First-principles data

vdW-DF-C09 predicts that CsGeBiI6 (space group P312) (remark: doubtful: it relaxed to a cell whose proportions differ from the given one's by over 8%) has a shear modulus (VRH average) of 3.35 GPa, a modulus of elasticity (Hill average) of 9.27 GPa, a c11 of 23.68 GPa, a c12 of 16.03 GPa and a c13 of 9.41 GPa.

HSE gives trigonal YLi2NaP2 (space group P-3m1, #164) a minimum vertical separation between the two lowest conduction bands near the CBM (HSE06, up to 5 eV) of 2.00 eV and a limited electron m*_DOS (HSE06) of 1.26 mₑ.

r²SCAN+U gives orthorhombic CrSO4 (space group Cmcm, #63) a net magnetic moment μ of 0.0 μB per atom.

r²SCAN gives γ'-MoC (in the MoN lattice) a lowest zone-center optical phonon frequency (negative if imaginary) of 154.6 1/cm.

r²SCAN predicts that monoclinic Na2HPO3 (space group P21/c, #14) (T/K = 300) has an ω at 50% κph accumulation of 56 1/cm and an ω at 90% κph accumulation of 149 1/cm.

r²SCAN+U predicts that orthorhombic PuKO3Cl (space group Cmcm, #63) has a μ_0M_s of 0.19 T.

r²SCAN predicts that trigonal Al2Ir2Si (space group P-3m1, #164) has a visible light transmission (VLT) through a 10 nm film of 55 %, a width of the hyperbolic frequency range of 0.00 eV and a mean interband ε″ (800–2500 nm) of 15.

r²SCAN+rVV10 gives Fm-3m Al(100) on Pnma CaTiO3(010) a shortest interatomic distance across the interface of 1.82 Å and an interface dipole of 2.78 eV.

MACE-MPA-0 (machine-learned potential) predicts that Sc4Ni6SiGe (space group P-3m1) (+0.8% uniaxial strain along [11-20]) has a volume of 14 Å³ per atom.

GGA-PBEsol predicts that orthorhombic Zn3PbSeTe3 (space group Amm2, #38) has a theoretical VBM–CBM gap of 0.7 eV.

r²SCAN predicts that ScTiIr (space group P-62m) has a magnitude of the Ti quadrupole coupling constant of 16.5 MHz and a highest ν_NQR(Ti) of 3.54 MHz.

r²SCAN+rVV10 shifted to the HSE06 gap gives monoclinic Dy2PmK3S6 (space group C2/m, #12) a refractive index along c* at a wavelength of 589 nm of 2.17, a refractive index for 589 nm light polarised parallel to the b-axis of 2.31 and a refractive index for 589 nm light polarised parallel to the a-axis of 2.31.

HSE predicts that monoclinic UNa2Te2O10 (2 0 -1) (space group C2/m, #12) (O termination above Na, from the bulk band edges) has a surface electron affinity (EA) of 4.5 eV.

r²SCAN+rVV10 gives R-3m Y2C(0001) on P63/mmc Re(0001) an ideal work of separation of 3.35 J/m², a shortest interatomic distance across the interface of 2.95 Å and a contact potential Vc of -1.13 eV.

HSEsol predicts that tetragonal ordered InSb0.75As0.25 (space group I-42m, #121) has a theoretical smallest direct band-gap energy Eg,dir of 0.32 eV, a theoretical band gap in the presence of spin-orbit coupling of 0.09 eV, a density of 5.79 g/cm³ and a decomposition energy ΔEd (compound minus competing phases) of 11 meV/atom.

HSE gives orthorhombic ordered CdTe0.75S0.25 (0 1 0) (space group Pmm2, #25) (CdS termination above CdTe, from the bulk band edges) an E_vac − E_VBM of 5.7 eV.

r²SCAN predicts that orthorhombic In2CaO4 (space group Cmcm, #63) has a volume of 13 Å³ per atom.

r²SCAN+rVV10 predicts that monoclinic Sc2CeK2Se6 (space group C2/m, #12) has a formation enthalpy of -1.9 eV/atom.

r²SCAN+rVV10 gives monoclinic YHoRb2Se4 (space group P2/m, #10) a me*[010] of 0.48 mₑ, a me* (4° from [100]) of 0.49 mₑ and an electron effective mass at 4° from c* of 0.70 mₑ.

r²SCAN+U shifted to the HSE06 gap predicts that trigonal Cr2MnSrO8 (space group P-3m1, #164) has a theoretical absorption onset relative to the band gap of 0.03 eV, a direct absorption onset at α = 10 μm⁻¹ of 2.86 eV, an α_dir(589 nm) of 0.00 per μm and a limiting efficiency of a 0.5-micrometre-thick solar cell based on the direct absorption spectrum of 7.6 %.

r²SCAN+U gives monoclinic FeMgAgLaO6 (space group Pc, #7) a hole effective mass at 23° from the normal to the bc plane of 3.9 mₑ, a hole mass mh at 3 degrees from [10−1] of 7.8 mₑ and a b-axis hole effective mass of 12 mₑ.

r²SCAN gives orthorhombic TmLaS3 (space group Pnma, #62) an E(VB) − E(VB−1) of 0.00 eV.

r²SCAN predicts that cubic AlCuPdMg (space group F-43m, #216) has a stiffness coefficient c11 of 156 GPa, a stiffness coefficient c12 of 104 GPa and a stiffness coefficient c44 of 79.4 GPa.

r²SCAN with HSE06 band edges predicts that a vacancy on the barium sublattice (V_Ba) in tetragonal MgBa2Si2O7 (space group P-421m, #113) (optimal growth conditions for forming the defect) (remark: further charges may be stable) has a defect formation energy E^f for a mid-gap Fermi level of 1.48 eV.

r²SCAN gives tetragonal GaZn3Rh4 (space group I4/mmm, #139) a N(EF) of 0.37 per eV per atom.

r²SCAN with HSE06's shift gives amorphous Hf72Ta19Nb9 oxide (remark: a learned potential made the glass) a theoretical Tauc band gap of 4.788 eV and an optical constant n at 633 nm of 2.122.

r²SCAN+rVV10 gives amorphous Al0.91Mg0.09Ox (remark: a learned potential made the glass) a mean Born effective charge of aluminum of 2.74 e, a mean Born effective charge of magnesium of 2.02 e and a mean Born effective charge of oxygen of -1.84 e.

r²SCAN predicts that TiFe4Si2 (space group P42/mnm) has an interband part of Im ε(ω) at a photon energy of 0.5 eV of 89, an interband part of Im ε(ω) at a photon energy of 0.75 eV of 46, an interband part of Im ε(ω) at a photon energy of 1 eV of 35, an interband part of Im ε(ω) at a photon energy of 1.25 eV of 32, an interband part of Im ε(ω) at a photon energy of 1.5 eV of 34 and an interband part of Im ε(ω) at a photon energy of 2 eV of 26.

r²SCAN gives tetragonal GaZn4Ag4 (space group I4/mmm, #139) a Ga 4p orbital occupancy per atom of 2.9 and a gallium 4p band centre (filled states only, Fermi level at zero) of -3.72 eV.

r²SCAN gives monoclinic CoTa2As (space group P21/m, #11) an average cobalt spin moment with its induced spin polarisation included of 0.72 μ_B.

r²SCAN+SOC gives hole-type charge carriers in C15 Laves phase Pd2Ba (remark: The undoped crystal's own electrons and holes change the coefficient by 10 μV/K or more up to 10²⁰ per cm³ at 300 K, up to 10²⁰ at 600 K and up to 10²¹ at 900 K, and the second set's often at heavier doping and lower temperature too. Those values, of which some even have their sign reversed, hang on the overlap, and on giving electrons and holes the same relaxation time. HSE06 gives these bands no gap) a thermopower at 600 K for a doping level of 1e+18 cm⁻³ of -43 μV/K, a thermopower at 600 K for a doping level of 1e+19 cm⁻³ of -42 μV/K, a thermopower at 600 K for a doping level of 1e+20 cm⁻³ of -39 μV/K and a thermopower at 600 K for a doping level of 1e+21 cm⁻³ of 13 μV/K.

r²SCAN shifted to the HSE06 gap predicts that rhombohedral NaInC2O6 (space group R-3, #148) has a long-wavelength limit of the optical refractive index n∞ of 1.66, a high-frequency dielectric constant of 2.75, a real refractive index (589 nm) of 1.68, a long-wavelength birefringence of 0.196, a birefringence value (Δn) at λ = 589 nm of 0.207 and an Abbe number Vd of 55.